Within r²SCAN, TiLaGe (space group I4/mmm, #139) is found to have a maximum ρλ over the transport axes of 106 ×10⁻¹⁶ Ω m² and a transport spin polarization of 62 %.

Within r²SCAN, LaMgRh (space group Pnma) is found to have a maximum ρλ over the transport axes of 28.9 ×10⁻¹⁶ Ω m².

AlCuCaSi₂ (space group I4̄m2, #119) was studied in r²SCAN, where its maximum ρλ over the transport axes equals 26.7 ×10⁻¹⁶ Ω m².

Within r²SCAN, ZnAu₂Sb (space group C2/m, #12) is found to have a maximum ρλ over the transport axes of 12.3 ×10⁻¹⁶ Ω m².

Fe5Co2 (space group C2/m) was studied in r²SCAN, where its maximum ρλ over the transport axes equals 11.2 ×10⁻¹⁶ Ω m² and its transport spin polarization equals 70 %.

Within r²SCAN, ZnCu₂Sr (space group Pmmn, #59) is found to have a maximum ρλ over the transport axes of 37.1 ×10⁻¹⁶ Ω m².

Within r²SCAN, Rh₆TiSc (space group P4/mmm, #123) is found to have a maximum ρλ over the transport axes of 8.53 ×10⁻¹⁶ Ω m².

Within r²SCAN, Zn₄AuPdLa₂ (space group Amm2, #38) is found to have a maximum ρλ over the transport axes of 22.7 ×10⁻¹⁶ Ω m².

AlNiTi₂ (space group P4/mmm, #123) was studied in r²SCAN, where its maximum ρλ over the transport axes equals 30.3 ×10⁻¹⁶ Ω m² and its transport spin polarization equals 20 %.

Within r²SCAN, Zr4PdZn (space group I422) is found to have a maximum ρλ over the transport axes of 17.3 ×10⁻¹⁶ Ω m².

Within r²SCAN, Ca3ZnAl4 (space group Pmmn) is found to have a maximum ρλ over the transport axes of 71.9 ×10⁻¹⁶ Ω m².

Within r²SCAN, LaAu6Al (space group P4/mmm) is found to have a maximum ρλ over the transport axes of 29.9 ×10⁻¹⁶ Ω m².